First-principles data

1. Nb2RhZn (space group P4/mmm): r²SCAN shortest Nb–Nb distance 2.78 Å, Rh–Zn nearest-neighbor distance 2.78 Å
2. LiIrGe2O6 (space group R3, #146): HSE enthalpy of formation -1.41 eV/atom
3. RbPaF6 (space group Cmme, #67), positive charge carriers (holes): r²SCAN with spin–orbit coupling (remark: The holes are so heavy that they may hop rather than move in bands, which the calculation assumes) Seebeck coefficient at room temperature and a carrier concentration of 1e+18 cm⁻³ 776 μV/K, Seebeck coefficient at room temperature and a carrier concentration of 1e+19 cm⁻³ 577 μV/K, Seebeck coefficient at room temperature and a carrier concentration of 1e+20 cm⁻³ 379 μV/K, Seebeck coefficient at room temperature and a carrier concentration of 1e+21 cm⁻³ 183 μV/K
4. C6H18Cl4N2Pd (space group P-1, #2): r²SCAN+rVV10 enthalpy of formation -0.40 eV/atom
5. wurtz-kesterite Li2ZnSnSe4, interstitial hydrogen atom (H_i): HSE trap level Et − Ev (1+/1−) 1.77 eV, trap depth Ec − Et (1+/1−) 0.80 eV
6. TlMnFe2Cl8 (space group P1): r²SCAN+U+rVV10 electron effective mass at 18° from the normal to the ac plane 5.9 m_0, electron effective mass along a direction 18° from [100] 12 m_0
7. La3RuIn3Ge2 (space group P-62m, #189): r²SCAN bare Drude plasma energy 2.29 eV, minimum unscreened plasma energy over polarizations 2.16 eV, energy of the lowest plasmon mode 13.07 eV, opaque-surface solar absorptance α_sol 49 %, VLT (10 nm film) 19 %, hyperbolic bandwidth 0.00 eV
8. Y8Ga3Te4S (space group R-3m, #166): r²SCAN+rVV10 R at λ = 450 nm 33 %, R at λ = 550 nm 31 %, R at λ = 633 nm 34 %, R at λ = 650 nm 35 %
9. KNaSe (space group Pnma), holes: HSE06 with spin–orbit coupling highest power factor normalised by the relaxation time at room temperature 7.6 ×10¹⁰ W/(m K² s), highest power factor normalised by the relaxation time at 600 K 15 ×10¹⁰ W/(m K² s), highest power factor normalised by the relaxation time at 900 K 19 ×10¹⁰ W/(m K² s)
10. Pb3CdTe2S2 (space group Pmmm, #47): GAM volume 32.5 Å³ per atom
11. ScPuF6 (space group Fm-3m): r²SCAN shifted to the HSE06 gap photon energy at which the direct absorption coefficient reaches 10 μm⁻¹ 5.97 eV, α_dir(589 nm) 0.00 per μm, theoretical maximum power conversion efficiency of a 0.5 μm thick solar cell from direct absorption 0.0 %
12. CaNi5Al7 (space group Imm2, #44): r²SCAN volume-normalised absorption cross-section of a small spherical particle in water over 400–700 nm 17 μm²/μm³, volume-normalised absorption cross-section of a small spherical particle in water over 700–1350 nm 4.9 μm²/μm³